DFT results

When Al₂S₃ (space group Cc) is calculated with PBE0, the conventional cell volume is 439.9 Å³ and the number of formula units Z is 4.
We ran r2SCAN+U on Mo₂O₃ (space group Ia3̄) and found that its unit cell volume is 994.4 Å³ and its number of formula units Z is 16.
We ran SCAN on monoclinic Li2ZrO3 (space group C2/c) and found that its cell volume V (24 atoms) is 241.9 Å³ and its volume per atom is 10.08 Å³.
When ThInTe (space group P4/nmm) is calculated with GGA-PBEsol, the volume of the conventional unit cell (Z = 2) is 170.5 Å³.
We ran r²SCAN on Hg₂V₂C (space group P3̄m1) and found that its unit-cell volume is 74.70 Å³ and its number of atoms in the cell is 5.
When SnNiF₆ (space group R3̄) is calculated with r2SCAN+U, the conventional cell volume (hexagonal axes) is 310.6 Å³ and the number of formula units Z is 3.
We ran GGA-PBEsol on TiTaSi₂ (space group R3̄m) and found that its volume of the unit cell (hexagonal axes, Z = 3) is 195.0 Å³ and its volume per atom is 16.25 Å³.
We ran BEEF-vdW on Mg₄CaBaAs₄ (space group Cmmm) and found that its unit cell volume is 504.2 Å³, its number of formula units Z is 2 and its volume per atom is 25.21 Å³.
When TcLu₄Te₂ (space group I4/mcm) is calculated with r2SCAN+rVV10, the volume of the unit cell is 762.2 Å³, the number of atoms in the cell is 28 and the volume per atom is 27.22 Å³.
When Fe₂₃O₃₂ (space group C2/m) is calculated with r2SCAN+U, the volume of the conventional unit cell is 1189 Å³ and the number of atoms in the cell is 110.
We ran PBE+D3 on GaIn₂As₃ (space group Imm2) and found that its volume of the unit cell is 325.7 Å³, its number of atoms in the cell is 12 and its volume per atom is 27.14 Å³.
When Ti₂Na₂Sb₂O (space group I4/mmm) is calculated with SCAN, the unit-cell volume (14 atoms) is 283.1 Å³.
When TiReB₂ (space group Amm2) is calculated with r²SCAN, the unit cell volume (8 atoms) is 79.43 Å³.
When KWOsO6 (space group P312) is calculated with SCAN, the unit cell volume (Z = 1) is 137.9 Å³.
When ZnNiPtAl (space group I4̄m2) is calculated with AM05, the cell volume V (Z = 2) is 103.1 Å³ and the volume per atom is 12.88 Å³.
When AlGa₂InP₄ (space group P4̄2m) is calculated with GGA-PBEsol, the volume of the conventional unit cell (8 atoms) is 171.4 Å³.
When Fe₄CsSe₄ (space group Amm2) is calculated with r²SCAN, the volume of the unit cell (18 atoms) is 484.6 Å³.
When AuAgNa₂TeSe (space group Pmm2) is calculated with GGA-PBE, the unit cell volume (Z = 1) is 145.2 Å³.
We ran GFN1-xTB (tight binding) on WZ GaAs and found that its unit cell volume is 96.32 Å³ and its number of formula units Z is 2.
We ran rVV10 on BiSb₃Te₆ (space group Cm) and found that its unit cell volume is 707.5 Å³ and its number of formula units Z is 2.
When Ge2Sb2Te5 (space group P-1) is calculated with GGA-PBEsol, the volume of the conventional unit cell (Z = 1) is 266.4 Å³ and the volume per atom is 29.60 Å³.
When SnOs₂Ti (space group Fm3̄m) is calculated with HISS, the unit cell volume is 242.9 Å³, the number of formula units Z is 4 and the volume per atom is 15.18 Å³.
We ran DFT-LDA on Bi₂PbCd (space group P4̄m2) and found that its unit cell volume (Z = 1) is 113.0 Å³.
When AgNaCl₂ (space group P3m1) is calculated with r²SCAN, the cell volume (12 atoms) is 259.2 Å³.